According to r²SCAN, Rh3Sb (space group Pm-3m, no. 221) has a volume of the conventional unit cell (Z = 1) of 60.52 Å³. At the PBEsol level, CaLaIrAu (space group Amm2, no. 38) shows a volume of the conventional unit cell (Z = 2) of 189.6 Å³.